DFT results

At the HSE06 with spin–orbit coupling level, InAs/In0.8125Al0.1875As0.6875P0.3125 (substrate: InAs(001)) shows an electron barrier from the first layer into the second of 0.377 eV, a hole barrier from the first layer into the second of 0.100 eV, a calculated first layer's gap of 0.300 eV and a calculated second layer's gap of 0.777 eV.
At the HSE06 with spin–orbit coupling level, Si1−xGex (x = 0.3125)/Si1−xGex (x = 0.0625) (substrate: Si(001)) shows an electron barrier from the first layer into the second of -0.083 eV, a hole barrier from the first layer into the second of 0.261 eV, a calculated first layer's gap of 0.896 eV and a calculated second layer's gap of 1.073 eV.
According to HSE06 with spin–orbit coupling, MgS1−xSex (x = 0.875)/HgxCd1−xS (x = 0.25) (substrate: InP(110)) has an electron barrier from the first layer into the second of -1.508 eV, a hole barrier from the first layer into the second of -0.465 eV, a calculated first layer's gap of 3.573 eV and a calculated second layer's gap of 1.600 eV.
According to HSE06 with spin–orbit coupling, GaSb/In0.5Al0.5As0.625Sb0.375 (substrate: GaSb(001)) has an electron barrier from the first layer into the second of -0.137 eV, a hole barrier from the first layer into the second of 0.502 eV, a calculated first layer's gap of 0.589 eV and a calculated second layer's gap of 0.954 eV.
According to a dielectric-dependent hybrid with spin–orbit coupling, BaSnO3/Ba0.5Sr0.5ZrO3 on SrZr0.5Sn0.5O3(001) (remark: this method failed a lab check: barrier for electrons) has an electron barrier from the first layer into the second of 2.40 eV.
According to HSE06 with spin–orbit coupling, In0.5Al0.5As0.6875P0.3125/In0.8125Ga0.1875As0.625P0.375 on InP(001) has an electron barrier from the first layer into the second of -0.593 eV, a hole barrier from the first layer into the second of -0.242 eV, a calculated first layer's gap of 1.630 eV and a calculated second layer's gap of 0.796 eV.
According to HSE06 with spin–orbit coupling, In0.5Ga0.5As/In0.25Al0.75As0.8125Sb0.1875 on InAs0.156P0.844(001) has an electron barrier from the first layer into the second of 0.832 eV, a hole barrier from the first layer into the second of 0.171 eV, a calculated first layer's gap of 0.593 eV and a calculated second layer's gap of 1.60 eV.
According to HSE06 with spin–orbit coupling, Hg0.25Mg0.75S0.875Te0.125/GaAs1−xSbx (x = 0.5) (substrate: InP(110)) (remark: this method failed a lab check: barrier for electrons) has an electron barrier from the first layer into the second of 0.0569 eV.
According to HSE06 with spin–orbit coupling, GaSb/In0.75Al0.25As0.5Sb0.5 (substrate: GaSb(001)) has an electron barrier from the first layer into the second of -0.320 eV, a hole barrier from the first layer into the second of 0.288 eV, a calculated first layer's gap of 0.589 eV and a calculated second layer's gap of 0.558 eV.
At the HSE06 with spin–orbit coupling level, Ge/In0.4375Al0.125Ga0.4375P (substrate: GaAs(110)) (remark: this method failed a lab check: barrier for electrons) shows an electron barrier from the first layer into the second of 0.316 eV.
According to HSE06 with spin–orbit coupling, In0.625Al0.375As0.4375Sb0.5625/InxGa1−xAs (x = 0.8125) (substrate: GaSb(001)) has an electron barrier from the first layer into the second of -0.746 eV, a hole barrier from the first layer into the second of 0.230 eV, a calculated first layer's gap of 0.737 eV and a calculated second layer's gap of 0.221 eV.
According to HSE06 with spin–orbit coupling, AlxGa1−xAs (x = 0.75)/GaAs (substrate: Al0.0625Ga0.9375As(001)) has an electron barrier from the first layer into the second of -0.225 eV, a hole barrier from the first layer into the second of -0.435 eV, a calculated first layer's gap of 1.962 eV and a calculated second layer's gap of 1.302 eV.
At the HSE06 with spin–orbit coupling level, Hg0.3125Zn0.6875S0.125Se0.875/CdS1−xTex (x = 0.1875) (substrate: InP(001)) shows an electron barrier from the first layer into the second of 0.092 eV, a hole barrier from the first layer into the second of 0.144 eV, a calculated first layer's gap of 1.238 eV and a calculated second layer's gap of 1.474 eV.
According to a dielectric-dependent hybrid with spin–orbit coupling, NaxAg1−xNbO3 (x = 0.5)/YScO3 (substrate: SrTiO3(001)) (remark: this method failed a lab check: barrier for electrons) has an electron barrier from the first layer into the second of 3.60 eV.
At the a dielectric-dependent hybrid with spin–orbit coupling level, KNbxSb1−xO3 (x = 0.5)/PbZrxSn1−xO3 (x = 0.5) (substrate: KNb0.5Sb0.5O3(001)) (remark: this method failed a lab check: barrier for electrons) shows an electron barrier from the first layer into the second of -0.470 eV.
At the a dielectric-dependent hybrid with spin–orbit coupling level, YScO3/KTaO3 (substrate: KTaO3(001)) (remark: this method failed a lab check: barrier for electrons) shows an electron barrier from the first layer into the second of -2.798 eV.
According to HSE06 with spin–orbit coupling, In0.1875Ga0.8125Sb/AlAs0.125Sb0.875 on GaSb(001) has an electron barrier from the first layer into the second of 0.509 eV, a hole barrier from the first layer into the second of 0.574 eV, a calculated first layer's gap of 0.425 eV and a calculated second layer's gap of 1.51 eV.
At the HSE06 with spin–orbit coupling level, GaAs/ZnS1−xTex (x = 0.75) (substrate: GaAs0.75Sb0.25(110)) (remark: this method failed a lab check: barrier for electrons) shows an electron barrier from the first layer into the second of 0.771 eV.
According to HSE06 with spin–orbit coupling, Zn0.375Cd0.3125Mg0.3125S0.875Se0.125/HgxZn1−xSe (x = 0.25) (substrate: GaAs(001)) has an electron barrier from the first layer into the second of -0.521 eV, a hole barrier from the first layer into the second of -0.992 eV, a calculated first layer's gap of 2.973 eV and a calculated second layer's gap of 1.459 eV.
At the a dielectric-dependent hybrid with spin–orbit coupling level, β-Ga2O3/β-Al0.75Ga1.25O3 on β-Al0.5Ga1.5O3(−201) shows an electron barrier from the first layer into the second of 0.592 eV, a calculated first layer's gap of 5.163 eV and a calculated second layer's gap of 5.886 eV.
According to HSE06 with spin–orbit coupling, In0.25Ga0.75P/Al0.3125Ga0.6875P on GaP(110) has an electron barrier from the first layer into the second of 0.057 eV, a hole barrier from the first layer into the second of 0.355 eV, a calculated first layer's gap of 1.799 eV and a calculated second layer's gap of 2.211 eV.
According to HSE06 with spin–orbit coupling, Si1−xGex (x = 0.65625)/Ge (substrate: Si0.34375Ge0.65625(001)) has an electron barrier from the first layer into the second of 0.112 eV, a hole barrier from the first layer into the second of -0.352 eV, a calculated first layer's gap of 0.937 eV and a calculated second layer's gap of 0.697 eV.
In the lab, the interface of GaAs with AlAs shows a conduction band offset of 0.29 eV (AlAs's edge is the higher, 300 K) and a valence band offset of 0.46 eV (in size, photoemission). At the HSE06 with spin–orbit coupling level, AlAs/GaAs (substrate: AlAs(110)) shows an electron barrier from the first layer into the second of -0.126 eV, a hole barrier from the first layer into the second of -0.600 eV, a calculated first layer's gap of 1.992 eV and a calculated second layer's gap of 1.266 eV.
According to HSE06 with spin–orbit coupling, InxGa1−xAs (x = 0.5625)/In0.9375Al0.0625As0.5P0.5 (substrate: InP(001)) has an electron barrier from the first layer into the second of 0.178 eV, a hole barrier from the first layer into the second of 0.193 eV, a calculated first layer's gap of 0.601 eV and a calculated second layer's gap of 0.972 eV.
At the HSE06 with spin–orbit coupling level, Si0.5625Ge0.4375/Si0.8125Ge0.1875 on Si0.25Ge0.75(110) shows an electron barrier from the first layer into the second of -0.161 eV, a hole barrier from the first layer into the second of 0.128 eV, a calculated first layer's gap of 0.945 eV and a calculated second layer's gap of 0.913 eV.
According to HSE06 with spin–orbit coupling, ZnxCd1−xSe (x = 0.0625)/AlSb (substrate: GaSb(110)) (remark: this method failed a lab check: barrier for electrons) has an electron barrier from the first layer into the second of 1.278 eV.
At the HSE06 with spin–orbit coupling level, InAs/InAs0.625P0.1875Sb0.1875 (substrate: InAs(110)) shows an electron barrier from the first layer into the second of 0.138 eV, a hole barrier from the first layer into the second of -0.157 eV, a calculated first layer's gap of 0.300 eV and a calculated second layer's gap of 0.281 eV.
At the HSE06 with spin–orbit coupling level, Zn0.625Cd0.375S0.375Te0.625/ZnS0.25Se0.25Te0.5 (substrate: InP(001)) shows an electron barrier from the first layer into the second of 0.336 eV, a hole barrier from the first layer into the second of 0.126 eV, a calculated first layer's gap of 1.524 eV and a calculated second layer's gap of 1.985 eV.
According to HSE06 with spin–orbit coupling, AlxGa1−xP (x = 0.1875)/AlxGa1−xP (x = 0.375) (substrate: Al0.375Ga0.625P(001)) has an electron barrier from the first layer into the second of -0.120 eV, a hole barrier from the first layer into the second of 0.114 eV, a calculated first layer's gap of 2.242 eV and a calculated second layer's gap of 2.235 eV.
At the HSE06 with spin–orbit coupling level, GaAs1−xSbx (x = 0.3125)/In0.125Ga0.875As0.4375Sb0.5625 (substrate: InP(001)) shows an electron barrier from the first layer into the second of 0.104 eV, a hole barrier from the first layer into the second of -0.163 eV, a calculated first layer's gap of 0.628 eV and a calculated second layer's gap of 0.568 eV.
At the HSE06 with spin–orbit coupling level, AlAs1−xSbx (x = 0.875)/InAs (substrate: GaSb(001)) shows an electron barrier from the first layer into the second of -1.376 eV, a hole barrier from the first layer into the second of 0.131 eV, a calculated first layer's gap of 1.508 eV and a calculated second layer's gap of 0.263 eV.
According to HSE06 with spin–orbit coupling, AlAs1−xSbx (x = 0.125)/AlAs1−xSbx (x = 0.375) (substrate: AlAs0.625Sb0.375(001)) has an electron barrier from the first layer into the second of 0.171 eV, a hole barrier from the first layer into the second of -0.195 eV, a calculated first layer's gap of 1.583 eV and a calculated second layer's gap of 1.559 eV.